Computed values

1. ST12 Si: GFN1-xTB (tight binding) volume of the unit cell (12 atoms) 242.6 Å³
2. Y2ZnSb (space group No. 38): r2SCAN+rVV10 volume of the unit cell (8 atoms) 200.8 Å³
3. Sn (space group No. 221): r2SCAN+D3(BJ) volume of the unit cell (1 atom) 27.95 Å³
4. CsU2S4 (space group No. 10): r2SCAN+rVV10 volume of the unit cell 234.4 Å³, number of atoms in the cell 7
5. Pd8Au (space group No. 12): r2SCAN volume of the unit cell 274.5 Å³, number of formula units Z 2, volume per atom 15.25 Å³
6. LiAgTe (space group No. 216): HSE06 volume of the unit cell 289.8 Å³, number of atoms in the cell 12, volume per atom 24.15 Å³
7. Tl4In3GaC6 (space group Pm): PBEsol volume of the unit cell 243.1 Å³, number of atoms in the cell 14
8. NaYTl2Cl6 (space group R-3): r2SCAN volume of the unit cell (hexagonal axes) 876.7 Å³, number of atoms in the cell 30
9. NaScCu2P2 (space group P-3m1): r2SCAN volume of the unit cell 101.1 Å³, number of formula units Z 1
10. La4Zn (space group No. 139): HSE06 volume of the unit cell 340.8 Å³, number of atoms in the cell 10
11. PdAg (space group No. 221): r2SCAN volume of the unit cell 32.28 Å³, number of formula units Z 1
12. Nb3V (space group No. 51): PET-OMat-S (machine-learned potential) volume of the unit cell 137.6 Å³, number of atoms in the cell 8
13. GaAlSe2 (space group No. 140): PBEsol volume of the unit cell 356.2 Å³, number of formula units Z 4
14. BeCu2SnTe4 (space group No. 121): HSE06 volume of the unit cell (Z = 2) 433.7 Å³
15. Ti2Se (space group No. 194): r2SCAN volume of the unit cell 105.2 Å³, number of atoms in the cell 6, volume per atom 17.54 Å³
16. palmierite-type Sr3V2O8: r2SCAN+rVV10 volume of the unit cell (hexagonal axes) 540.1 Å³, number of formula units Z 3
17. rock salt YBi: r2SCAN volume of the unit cell 252.6 Å³, number of atoms in the cell 8, volume per atom 31.58 Å³
18. Zr5Ga2Al (space group No. 140): r2SCAN volume of the unit cell 663.0 Å³, number of formula units Z 4
19. ordered Cd0.6Hg0.4Te (space group No. 160): PBE volume of the unit cell (hexagonal axes, 30 atoms) 1096 Å³
20. ScOF (space group C2/m): HSE06 volume of the unit cell 346.1 Å³, number of formula units Z 8
21. Pd2GeBi (space group No. 8): PBE volume of the unit cell (16 atoms) 311.3 Å³
22. CuAlSTe (space group I212121): PET-OMat-S (machine-learned potential) volume of the unit cell (Z = 4) 368.3 Å³
23. Mo3WRu10Cu2 (space group Imm2): PET-OMAD-S (machine-learned potential) volume of the unit cell 434.2 Å³, number of formula units Z 2, volume per atom 13.57 Å³
24. α-quartz GeO2: OFR2 volume of the unit cell (9 atoms) 118.8 Å³